At the HSE06 hybrid DFT level, the Y$_6$BSe$_3$S$_2$(010) surface (space group C2/m) (11.7 Å slab) shows a density of states within about 0.2 eV of the Fermi level of 0.394 states/eV per atom. According to HSE06 hybrid DFT, K3O4Br (space group I4/mmm) has a volume of 23 Å³/atom. At the r2SCAN meta-GGA level, Zr4CSe5 (space group C2/m) shows an elastic constant (C46) of -5.4 GPa. Experimentally, unstrained BeO (P63mc) has a band gap of 10.6 eV. At the DFT (PBEsol) level, BeO (space group P42/mnm) (+3% biaxial strain in the (110) plane) shows a calculated smallest direct gap of 6.546 eV. According to DFT (PBEsol), SnGeSi (space group Imma) has a volume of 25 Å³/atom. According to r2SCAN with HSE06 band edges, a Sr vacancy in SrCuSbOSe$_2$ (space group P2$_1$/m) (under the most favorable growth conditions for the defect) (remark: further charges may be stable) has a formation energy with Fermi level in mid gap of 0.86 eV. At the r2SCAN meta-GGA level, La$_2$AgC (lanthanum silver carbide) (space group Cmcm) (remark: metallic, and in good metals electrons carry most of the heat) shows a bulk over shear modulus of 2.56, a longitudinal sound speed of 3.66 km/s, a transverse sound speed of 1.86 km/s, a mean sound speed of 2.08 km/s, a Debye temperature of 214 K and a minimum lattice thermal conductivity of 0.49 W/(m K). At the r2SCAN meta-GGA level, Cu2Al2TeS3 (space group C2) shows an elastic constant (C46) of 0.4 GPa.